Simulation summary

When unstrained Pt (Fm-3m) is measured, the plasma energy is 5.1 eV and the plasma energy is 6.6 eV (300 K, infrared Drude fit). When unstrained Pt (fcc, Fm-3m) is measured, the plasma energy is 5.15 eV (optical). Calculations on Pt in Fm-3m (+2.25% biaxial strain in the (111) plane, other dimensions held) with MGGAC yield a density of states within about 0.2 eV of the Fermi level of 1.762 states/eV per atom, a mean Fermi velocity of 4.021 10⁵ m/s, a Drude plasma energy (mean over directions) of 8.265 eV, a Drude plasma energy (in the basal plane) of 8.056 eV, a Drude plasma energy (along c) of 8.667 eV and a resistivity times mean free path, ρλ (mean over directions) of 4.112 10⁻¹⁶ Ω m².
Calculations on a film of CoSi$_2$(111) on Ti$_3$Al(0001) with r2SCAN+rVV10 yield a work of separation of 4.00 J/m², a shortest distance across of 2.39 Å and a contact potential of 0.875 eV.
With r²SCAN, we obtain for orthorhombic TiV$_2$Pd in No. 40 a field gradient Vzz (Ti) of 3.80 ×10²¹ V/m², a field gradient's asymmetry (Ti) of 0.15, a quadrupole coupling size (Ti) of 22.7 MHz, a highest NQR line (Ti) of 4.86 MHz, a field gradient Vzz (Pd) of -1.03 ×10²¹ V/m² and a field gradient's asymmetry (Pd) of 0.56.
With r2SCAN+U, we obtain for orthorhombic K$_4$U$_3$O$_{10}$ in No. 65 a net moment of 0.06 μB per atom.
Calculations on monoclinic Ba$_2$Zn$_2$Ge in No. 15 with r²SCAN yield a bulk modulus of 29 GPa.
With r2SCAN+rVV10 with HSE06 band edges, we obtain for P-3m1 Sb2Te(0001) on P6322 BaAl2O4(0001) (remark: this method failed a lab check: a barrier's change between two metals on one substrate) an electron barrier of 3.22 eV and a hole barrier of 2.42 eV.
Calculations on orthorhombic K$_2$CdCl$_3$F in No. 71 with r2SCAN+rVV10 yield a field gradient Vzz (F) of 9.55 ×10²¹ V/m² and a field gradient's asymmetry (F) of 0.09.
With r²SCAN, we obtain for Heusler Co$_2$MnGa in No. 225 a reflectance (450 nm) of 55 %, a reflectance (550 nm) of 50 %, a reflectance (633 nm) of 45 % and a reflectance (650 nm) of 45 %.
With r²SCAN, we obtain for MoTc/a-HfO$_2$ (remark: a learned potential made the glass; this method failed a lab check: effective work function on HfO₂) an effective work function of 4.00 eV.
With GGA-PBEsol, we obtain for CaSc2ZrO6 in R3 (+1.2% shear strain between [11-20] and [0001]) (remark: without LO-TO splitting) a top optical phonon of 651 cm⁻¹.
With r²SCAN, we obtain for the random-alloy phase of SrHf$_x$Sn$_{1-x}$O$_3$ (x = 0.25) in No. 140 (remark: The cell didn't keep the structure that is given, since the atoms of one kind of site moved 0.32 Å together, so its values are those of a distorted form) a mixing energy of -9.1 meV/atom, an interaction parameter of -0.243 eV per shared site, a density of 6.69 g/cm³ and a volume above Vegard's law of 0.1 %.
With MACE-MPA-0 (machine-learned potential), we obtain for tetragonal WPtCd in No. 129 ((001) plane strained biaxially by -1.5%) a lowest optical phonon at the zone centre (negative if imaginary) of 25.10 cm⁻¹.